triclinic C₂₀H₁₄N₄ (P1̄); r²SCAN+D3(BJ); unit cell volume (38 atoms) 365.4 Å³
NbIr2B2 (Cc); DFT (r2SCAN); unit-cell volume 230.8 Å³; number of atoms in the cell 20; volume per atom 11.54 Å³
monoclinic NbTa₂N₃ (Cm); DFT (PBEsol); volume of the unit cell (12 atoms) 127.8 Å³; volume per atom 10.65 Å³
tetragonal Y₄O₃ (I4/mmm); WC; cell volume V (14 atoms) 223.7 Å³; volume per atom 15.98 Å³
face-centered cubic platinum; PET-OMat-S (machine-learned potential); volume of the conventional unit cell (4 atoms) 62.51 Å³
tetragonal Ni₂Sr₅Sb (I4/mcm); DFT (r2SCAN); unit cell volume 1035 Å³; number of formula units Z 4
In3Ga2As5 (I-4m2); CHGNet 0.3.0 (machine-learned potential); volume of the unit cell 544.7 Å³; number of formula units Z 2
orthorhombic SiGe (Pmma); AM05; unit cell volume 86.04 Å³; number of formula units Z 2; volume per atom 21.51 Å³
orthorhombic GaIn₄AsSb₄ (Imm2); DFT-LDA; unit-cell volume (20 atoms) 624.3 Å³
tetragonal HgScLa (P4/nmm); DFT (r2SCAN); unit cell volume 171.0 Å³; number of atoms in the cell 6; volume per atom 28.50 Å³
orthorhombic Zn₃CuIr₂ (Cmmm); PET-OMAD-S (machine-learned potential); unit-cell volume 157.0 Å³; number of formula units Z 2
monoclinic elemental silicon (Si) (C2/m); DFT (PBEsol); unit cell volume 333.0 Å³; number of atoms in the cell 16